We ran r2SCAN+U+rVV10 shifted to the HSE06 gap on rhombohedral Rb₂CaMnBr₆ (R3̄) and found that its zero-frequency electronic refractive index is 1.77, its optical permittivity ε_opt is 3.14, its index of refraction n for 589 nm light is 1.81, its static electronic birefringence is 0.010, its birefringence (λ = 589 nm) is 0.010 and its V-number is 33.

When trigonal NaNpTiO₆ (P3̄1c) is calculated with r2SCAN, the main component Vzz of the EFG tensor at Na is 0.005 ×10²¹ V/m², the (Vxx − Vyy)/Vzz at the Na site is 0.00, the Na NQCC (absolute value) is 0.013 MHz, the highest nuclear quadrupole resonance frequency of sodium is 0.006 MHz, the main component Vzz of the EFG tensor at Np is 36.2 ×10²¹ V/m² and the (Vxx − Vyy)/Vzz at the Np site is 0.00.

When YAu3Ga3 (P21/m) is calculated with r2SCAN, the hyperbolic bandwidth is 0.00 eV and the mean interband ε″ (800–2500 nm) is 46.

When titanium substituting for chromium (site 2 of 5) in tetragonal Nb₃Cr₅N₄ (P4mm) (sublattice concentration 1/20) is calculated with SevenNet-0 (machine-learned potential), the substitution energy is -0.07 eV.

When tetragonal Ag₆InSb (P4/mmm) is calculated with r2SCAN, the Ag 4d projected DOS at the Fermi level (states/eV per Ag atom) is 0.045, the In 5s projected DOS at the Fermi level (states/eV per In atom) is 0.12, the In 5p projected DOS at the Fermi level (states/eV per In atom) is 0.48, the Sb 5s projected DOS at the Fermi level (states/eV per Sb atom) is 0.049 and the Sb 5p projected DOS at the Fermi level (states/eV per Sb atom) is 0.51.

When tetragonal Rb₃MnO₄ (I4̄2m) is calculated with TM, the mh* (harmonic average over directions) is 4.684 m_0 and the maximum local spin moment is 1.579 μ_B.

We ran r2SCAN+U on orthorhombic FeHf₂F₁₁ (Ibam) and found that its E above hull is 102 meV per atom, its mass density is 5.52 g/cm³ and its SOC-corrected formation energy is -3.572 eV per atom.

When Fe2Rh (P-3m1) is calculated with r2SCAN, the maximum ρλ over the transport axes is 21.0 ×10⁻¹⁶ Ω m² and the current spin polarization is 74 %.

We ran HSE12+SOC on SrMoO3 (Imma) (+0.75% uniaxial strain along [001]) (remark: doubtful) and found that its D(E) averaged from about 0.2 eV below to about 0.2 eV above EF is 0.331 states/eV per atom.

When the (001) surface of AgIn2AsS2 (I-4m2) (ending in half a plane of Ag over S) is calculated with r2SCAN+rVV10, the change in distance of the outermost Ag atoms from the slab midplane on relaxation is -1.19 Å.

We ran r2SCAN+rVV10 on monoclinic Ag₂SiSe₃ (Cc) and found that its elastic tensor component C44 is 29.5 GPa, its elastic tensor component C55 is 9.5 GPa, its elastic tensor component C66 is 14.3 GPa, its elastic tensor component C15 is 4.4 GPa, its elastic tensor component C25 is -1.9 GPa and its elastic tensor component C35 is 3.6 GPa.

We ran r2SCAN on Pb2Sc4GeO12 (P-1) (no spin) and found that its V/N is 11.6 A^3/atom.